1. Cl2Hg (space group Pnma, orthorhombic): r2SCAN meta-GGA unit cell volume 338.4 Å³, number of formula units Z 4, volume per atom 28.20 Å³
2. L12 ErPt3: vdW-DF-cx cell volume V (Z = 1) 66.36 Å³
3. B2Co5MnTi2 (space group P4/mbm, tetragonal): r2SCAN meta-GGA unit-cell volume 210.0 Å³, number of atoms in the cell 20
4. B2BaO3S3Zr (space group P1, triclinic): HISS conventional cell volume 177.0 Å³, number of formula units Z 1, volume per atom 17.70 Å³